Simulation summary

At the PET-OMat-S (machine-learned potential) level, Sr2TiTaO6 (space group P4/mmm) shows a conventional cell volume (Z = 1) of 129.5 Å³. According to PET-OMat-S (machine-learned potential), TaSiGe (space group P3212) has a unit cell volume (9 atoms) of 140.0 Å³.